Calculated properties

Compound  Symmetry  Functional  Remark  Result
L10 FePt  P4/mmm  DFT (LDA)  in its own antiferromagnetic order  magnetic moment 0.00 μB/formula unit
orthorhombic strontium palladium titanium oxide Sr2PdTiO5  No. 63  DFT (r2SCAN)  -  total magnetic moment 0.00 μB/formula unit
cubic potassium molybdenum thallium fluoride KMoTl2F6  No. 225  DFT-PBE  -  net magnetic moment 3.0 μB per formula unit
hexagonal iron cobalt germanide FeCo6Ge  No. 187  DFT (r2SCAN)  -  magnetic moment 12.71 μB per formula unit
orthorhombic magnesium cadmium selenide Mg3CdSe4  No. 31  DFT (r2SCAN)  -  total magnetic moment 0.00 μB/formula unit
Ta4NbOs3  Pmmm  DFT (r2SCAN)  -  total magnetic moment per formula unit 0.00 μB
Tl2InGaTe4  I-42m  r²SCAN+rVV10  -  magnetic moment 0.00 μB/formula unit
Mn4ZnGa3Ge4  Amm2  DFT (r2SCAN)  another spin order may be lower  total magnetic moment 12.63 μB/formula unit
orthorhombic Ba2IrHO3  No. 71  DFT (r2SCAN)  -  total spin moment per formula unit 0.00 μB
tetragonal intermetallic Nb2Fe  No. 139  DFT (r2SCAN)  -  magnetic moment per formula unit 0.83 μB
LiIO3  Pna21  DFT (r2SCAN)  -  total magnetic moment 0.00 μB per formula unit
cubic lithium strontium copper hydride LiSr2CuH6  No. 221  DFT (r2SCAN)  -  magnetic moment 0.00 μB per formula unit
chalcopyrite cadmium germanium phosphide  No. 122  DFT (r2SCAN)  -  total magnetic moment 0.00 μB/formula unit
trigonal cerium silver antimonide CeAg3Sb2  No. 164  r²SCAN+SOC  another spin order may be lower  net moment 0.99 μB/formula unit
orthorhombic palladium silver silicide Pd5Ag2Si3  No. 63  DFT (r2SCAN)  -  magnetic moment 0.00 μB/formula unit
KPdSn3  I4mm  DFT (r2SCAN)  -  net magnetic moment 0.00 μB per formula unit
tetragonal intermetallic KMnBi  No. 129  hybrid DFT (HSE06)  -  net moment per formula unit 0.00 μB
L12 PtNi3  -  DFT-PBEsol  -  net moment 2.50 μB per formula unit
tetragonal intermetallic BaAl4  No. 139  DFT (r2SCAN)  -  net magnetic moment 0.00 μB/formula unit
monoclinic iron cobalt boride FeCoB2  No. 11  DFT (r2SCAN)  doubtful  net moment per formula unit 0.00 μB
trigonal barium vanadium oxide Ba5V5O14  No. 164  hybrid DFT (HSE06)  -  total spin moment per formula unit 7.00 μB
tetragonal manganese iron chloride Mn2FeCl6  No. 136  r²SCAN+U+rVV10  -  magnetic moment 0.00 μB/formula unit
monoclinic thallium copper neptunium chloride Tl2CuNpCl8  No. 10  r²SCAN+rVV10  -  total spin moment per formula unit 0.00 μB
tetragonal intermetallic WNi4Pt4  No. 139  DFT (r2SCAN)  -  total magnetic moment per formula unit 2.07 μB
Sr6ZrO8  Fm-3m  PBE0  -  net magnetic moment per formula unit 0.00 μB
trigonal thallium iron molybdenum oxide Tl2Fe2Mo2O13  No. 149  DFT (r2SCAN)  -  magnetic moment 0.00 μB per formula unit
cubic cesium mercury indium bromide Cs2HgInBr6  No. 225  r²SCAN+rVV10  -  total spin moment per formula unit 0.00 μB
tetragonal thulium silver selenide TmAgSe2  No. 113  hybrid DFT (HSE06)  other calculations of this phase find no net moment  net magnetic moment per formula unit 2.0 μB
Ca2HfSnO6  R3  DFT (r2SCAN)  -  magnetic moment 0.00 μB/formula unit
Ruddlesden–Popper Sr3Ti2O7  -  r²SCANh  -  total magnetic moment 0.00 μB per formula unit
FePd2  P63/mmc  DFT (r2SCAN)  the magnetic order is undecided  net magnetic moment 3.79 μB/formula unit
rhombohedral La3Mg2P2S2  No. 166  r²SCAN+rVV10  -  net moment 0.00 μB per formula unit